Computed values

1. RbLaCdSe3 [Cmcm, orthorhombic]: r2SCAN+rVV10 band centre from the valence band top (filled shells, Cd 4d) -7.87 eV, electrons per atom (filled shells, Se 4p) 4.9, band centre from the valence band top (filled shells, Se 4p) -1.30 eV